CuVTe2 (P21/m) | r2SCAN with spin–orbit coupling | magnetic hardness parameter: 3.12 | BH_max limit: 13 kJ/m³ | magnetization due to electron spin: 0.25 T
FePt8Al2 (C2/m) | r2SCAN with spin–orbit coupling | magnetic hardness parameter: 4.04 | BH_max limit: 17 kJ/m³ | magnetization due to electron spin: 0.29 T